First-principles data

crystal & functional & remark & result \\
\hline
AuAl (Au → Pd substitution at 6 of 12 Au sites) & r²SCAN & it fails the test of stability & volume change on formation from the elements 0.923 %; formation enthalpy ΔH$_{f}$ -0.610 eV/atom; E$_{hull}$ (compound itself excluded from the hull) 0.059 eV/atom \\
Cu$_{3}$Sn (Sn → Bi substitution at 3 of 10 Sn sites) & r²SCAN & it fails the test of stability & volume change on formation from the elements -9.59 %; formation enthalpy ΔH$_{f}$ 0.0615 eV/atom; E$_{hull}$ (compound itself excluded from the hull) 0.080 eV/atom \\
AuPb3 with Sn on 10 of 24 Pb sites & r²SCAN & - & volume change on formation from the elements -0.42 %; formation enthalpy ΔH$_{f}$ -0.0645 eV/atom; E$_{hull}$ (compound itself excluded from the hull) 0.0400 eV/atom \\
CoSb$_{2}$ IMC & r²SCAN & - & volume change on formation from the elements -18.4 %; formation enthalpy ΔH$_{f}$ -29.01 kJ/mol; E$_{hull}$ (compound itself excluded from the hull) 9.6 kJ/mol; modulus of elasticity in tension 178 GPa; inverse volume compressibility 107 GPa; shear modulus 73 GPa \\
PdSn$_{4}$ (Sn → Pb substitution at 6 of 16 Sn sites) & r²SCAN & - & volume change on formation from the elements -2.00 %; formation enthalpy ΔH$_{f}$ -0.210 eV/atom; E$_{hull}$ (compound itself excluded from the hull) 0.041 eV/atom \\
Pt$_{3}$Ga IMC & r²SCAN & - & volume change on formation from the elements -8.03 %; formation enthalpy ΔH$_{f}$ -185.2 kJ/mol; E$_{hull}$ (compound itself excluded from the hull) -19.2 kJ/mol; modulus of elasticity in tension 191 GPa; inverse volume compressibility 234 GPa; shear modulus 70 GPa \\
Cu$_{3}$Sn in which Zn and Bi respectively replace 6 of 30 Cu and 2 of 10 Sn atoms & r²SCAN & it fails the test of stability & volume change on formation from the elements -7.61 %; formation enthalpy ΔH$_{f}$ 0.0411 eV/atom; E$_{hull}$ (compound itself excluded from the hull) 0.094 eV/atom \\
Ag$_{3}$In in which Cu and Zn respectively replace 1 of 15 Ag and 2 of 5 In atoms & r²SCAN & - & volume change on formation from the elements -4.17 %; formation enthalpy ΔH$_{f}$ -0.0127 eV/atom; E$_{hull}$ (compound itself excluded from the hull) 0.032 eV/atom \\
Pt13In9 & r²SCAN & - & volume change on formation from the elements -10.60 %; formation enthalpy ΔH$_{f}$ -1120.9 kJ/mol; E$_{hull}$ (compound itself excluded from the hull) 117.3 kJ/mol; modulus of elasticity in tension 126.200 GPa; inverse volume compressibility 167.5 GPa; shear modulus 45.9 GPa \\
PdSn (Sn → Bi substitution at 6 of 12 Sn sites) & r²SCAN & - & volume change on formation from the elements -11.4 %; formation enthalpy ΔH$_{f}$ -0.409 eV/atom; E$_{hull}$ (compound itself excluded from the hull) 0.031 eV/atom \\
Au$_{4}$Al in which Pt and In respectively replace 3 of 16 Au and 1 of 4 Al atoms & r²SCAN & it fails the test of stability & volume change on formation from the elements -2.40 %; formation enthalpy ΔH$_{f}$ -0.277 eV/atom; E$_{hull}$ (compound itself excluded from the hull) 0.085 eV/atom \\
Au$_{3}$Zn (Zn → Al substitution at 3 of 8 Zn sites) & r²SCAN & - & volume change on formation from the elements -1.27 %; formation enthalpy ΔH$_{f}$ -0.1796 eV/atom; E$_{hull}$ (compound itself excluded from the hull) 0.0095 eV/atom \\
Ni$_{13}$Ga$_{9}$ IMC & r²SCAN & - & volume change on formation from the elements -15.0 %; formation enthalpy ΔH$_{f}$ -799 kJ/mol; E$_{hull}$ (compound itself excluded from the hull) -13.9 kJ/mol; modulus of elasticity in tension 194 GPa; inverse volume compressibility 175 GPa; shear modulus 74 GPa \\
Pd$_{3}$Sn IMC & r²SCAN & - & volume change on formation from the elements -11.43 %; formation enthalpy ΔH$_{f}$ -208.92 kJ/mol; E$_{hull}$ (compound itself excluded from the hull) -41.52 kJ/mol; modulus of elasticity in tension 161.300 GPa; inverse volume compressibility 166.7 GPa; shear modulus 60.2 GPa \\
Cu3Sn with Ni on 6 of 30 Cu sites and Sb on 1 of 10 Sn sites & r²SCAN & - & volume change on formation from the elements -11.3 %; formation enthalpy ΔH$_{f}$ -0.0293 eV/atom; E$_{hull}$ (compound itself excluded from the hull) 0.062 eV/atom \\
Ni$_{3}$Sn$_{4}$ in which Pd and Al respectively replace 2 of 9 Ni and 2 of 12 Sn atoms & r²SCAN & it fails the test of stability & volume change on formation from the elements -9.21 %; formation enthalpy ΔH$_{f}$ -0.326 eV/atom; E$_{hull}$ (compound itself excluded from the hull) 0.056 eV/atom \\
Cu$_{6}$Sn$_{5}$ in which Fe and Sb respectively replace 2 of 12 Cu and 2 of 10 Sn atoms & r²SCAN & - & volume change on formation from the elements -7.34 %; formation enthalpy ΔH$_{f}$ -0.00442 eV/atom; E$_{hull}$ (compound itself excluded from the hull) 0.033 eV/atom \\
Cu$_{3}$Sn (Cu → Fe substitution at 6 of 30 Cu sites) & r²SCAN & - & volume change on formation from the elements -9.41 %; formation enthalpy ΔH$_{f}$ 0.0202 eV/atom; E$_{hull}$ (compound itself excluded from the hull) 0.047 eV/atom \\
PtSn$_{4}$ (Sn → Bi substitution at 8 of 16 Sn sites) & r²SCAN & it fails the test of stability & volume change on formation from the elements -8.76 %; formation enthalpy ΔH$_{f}$ -0.192 eV/atom; E$_{hull}$ (compound itself excluded from the hull) 0.12 eV/atom \\
Pt$_{3}$Sn IMC & r²SCAN & - & volume change on formation from the elements -11.19 %; formation enthalpy ΔH$_{f}$ -163.84 kJ/mol; E$_{hull}$ (compound itself excluded from the hull) -34.64 kJ/mol; modulus of elasticity in tension 179.100 GPa; inverse volume compressibility 221.6 GPa; shear modulus 65.6 GPa \\
Ni$_{3}$Al$_{4}$ in which Ag and Ga respectively replace 5 of 24 Ni and 16 of 32 Al atoms & r²SCAN & it fails the test of stability & volume change on formation from the elements -8.74 %; formation enthalpy ΔH$_{f}$ -0.3948 eV/atom; E$_{hull}$ (compound itself excluded from the hull) 0.0709 eV/atom \\
Fe3Ga4 & r²SCAN & - & volume change on formation from the elements -14.24 %; formation enthalpy ΔH$_{f}$ -73.71 kJ/mol; E$_{hull}$ (compound itself excluded from the hull) 1.54 kJ/mol; modulus of elasticity in tension 157.500 GPa; inverse volume compressibility 117.8 GPa; shear modulus 61.6 GPa \\
Cu$_{3}$Sn in which Ag and Pb respectively replace 6 of 30 Cu and 3 of 10 Sn atoms & r²SCAN & it fails the test of stability & volume change on formation from the elements -6.63 %; formation enthalpy ΔH$_{f}$ 0.0575 eV/atom; E$_{hull}$ (compound itself excluded from the hull) 0.076 eV/atom \\
PdSb IMC & r²SCAN & - & volume change on formation from the elements -11.33 %; formation enthalpy ΔH$_{f}$ -84.16 kJ/mol; E$_{hull}$ (compound itself excluded from the hull) -6.58 kJ/mol; modulus of elasticity in tension 92.500 GPa; inverse volume compressibility 114.8 GPa; shear modulus 33.8 GPa \\
AuZn3 with Co on 2 of 8 Au sites and Sn on 7 of 24 Zn sites & r²SCAN & it fails the test of stability & volume change on formation from the elements -0.504 %; formation enthalpy ΔH$_{f}$ -0.0467 eV/atom; E$_{hull}$ (compound itself excluded from the hull) 0.090 eV/atom \\
Ni$_{3}$In (Ni → Zn substitution at 2 of 18 Ni sites) & r²SCAN & - & volume change on formation from the elements -13.0 %; formation enthalpy ΔH$_{f}$ -0.0882 eV/atom; E$_{hull}$ (compound itself excluded from the hull) 0.065 eV/atom \\
PtSn$_{4}$ (Sn → Sb substitution at 5 of 16 Sn sites) & r²SCAN & it fails the test of stability & volume change on formation from the elements -6.36 %; formation enthalpy ΔH$_{f}$ -0.2438 eV/atom; E$_{hull}$ (compound itself excluded from the hull) 0.0860 eV/atom \\
CuSn (Sn → In substitution at 4 of 10 Sn sites) & r²SCAN & - & volume change on formation from the elements -4.00 %; formation enthalpy ΔH$_{f}$ -0.0426 eV/atom; E$_{hull}$ (compound itself excluded from the hull) -0.00061 eV/atom \\
PdIn with Pt on 3 of 10 Pd sites & r²SCAN & - & volume change on formation from the elements -15.0 %; formation enthalpy ΔH$_{f}$ -0.553 eV/atom; E$_{hull}$ (compound itself excluded from the hull) 0.042 eV/atom \\
Cu3Sn with Au on 15 of 30 Cu sites & r²SCAN & it fails the test of stability & volume change on formation from the elements -4.52 %; formation enthalpy ΔH$_{f}$ -0.0301 eV/atom; E$_{hull}$ (compound itself excluded from the hull) 0.087 eV/atom \\
Co$_{2}$Zn$_{11}$ IMC & r²SCAN & - & volume change on formation from the elements -4.39 %; formation enthalpy ΔH$_{f}$ -87.8 kJ/mol; E$_{hull}$ (compound itself excluded from the hull) -32 kJ/mol; modulus of elasticity in tension 149 GPa; inverse volume compressibility 115 GPa; shear modulus 58 GPa \\
NiAl (Ni → Pt substitution at 5 of 10 Ni sites) & r²SCAN & it fails the test of stability & volume change on formation from the elements -8.57 %; formation enthalpy ΔH$_{f}$ -0.836 eV/atom; E$_{hull}$ (compound itself excluded from the hull) 0.057 eV/atom \\